Calculated properties

1. Na7Cu2F11 (space group P-1): r2SCAN net magnetic moment per formula unit 0.00 μB
2. Co2RhPt (space group P4/mmm): r2SCAN net magnetic moment per formula unit 5.45 μB
3. Cu6SiO8 (space group F-43m): MS-B86bl (remark: another spin order may be lower) net magnetic moment 5.99 μB per formula unit
4. Ba2VO3 (space group C2/m): PBEsol+SOC magnetic moment 0.00 μB/formula unit
5. BeGeN2 (space group Pna2_1): HSE06 magnetic moment 0.00 μB per formula unit
6. Hf2ZrN4 (space group I-42d): r2SCAN magnetic moment per formula unit 0.00 μB
7. Cs2NiCl5 (space group P4/mmm): r2SCAN total spin moment per formula unit 0.00 μB
8. MgV2O5 (space group Cmcm): PBEsol (remark: other calculations of this phase find no net moment) magnetic moment per formula unit 2.0 μB
9. Rb4Sb2O5 (space group C2/m): r2SCAN total magnetic moment 0.00 μB per formula unit
10. La2Be2O5 (BEL) (space group C2/c): PBE total magnetic moment 0.00 μB/formula unit
11. zinc orthosilicate-II: r2SCANh total spin moment per formula unit 0.00 μB
12. Na2Ti2As2O (space group I4/mmm): PBEsol (remark: in its own antiferromagnetic order) total spin moment per formula unit 0.00 μB
13. Ca2BiO2(PO4) (space group Cmc2_1): r2SCAN net moment per formula unit 0.00 μB
14. ZnMoF6 (space group C2/m): HLE17 (remark: other calculations of this phase find no net moment) net moment 2.0 μB per formula unit
15. Mo8FeW (space group P-1): rev-vdW-DF2 (remark: not the ground state) net moment per formula unit 2.57 μB
16. Dy2MgSn2 (space group P4/mbm): r2SCAN (remark: 4f moments left out) total magnetic moment 0.00 μB/formula unit
17. Ba2SrRuO6 (space group I4/m): SOGGA11 (remark: not the ground state) magnetic moment 2.00 μB per formula unit
18. CaIrBO5 (space group P-1): r2SCAN magnetic moment 0.00 μB/formula unit
19. Sm2Ta2O7Cl2 (space group C2/m): r2SCAN (remark: 4f moments left out) total spin moment 0.00 μB per formula unit
20. Mo9Se11 (space group Cmcm): r2SCAN (remark: the magnetic order is undecided) net magnetic moment per formula unit 0.00 μB
21. WO3 (tungstia) (space group Pc): HSE06 magnetic moment per formula unit 0.00 μB
22. BaFeSn2F8 (space group P-1): r2SCAN+U total magnetic moment 4.00 μB per formula unit
23. Cr3Si-type triniobium aluminide: r2SCAN net moment 0.00 μB per formula unit
24. KMo3Si6N12 (space group P-62m): r2SCAN+rVV10 magnetic moment per formula unit 0.00 μB